Calculated properties

crystal; symmetry; method; Sommerfeld constant [mJ/(mol K²)]
CuBrCl; P2₁/m; PBEsol+DMFT; 4.158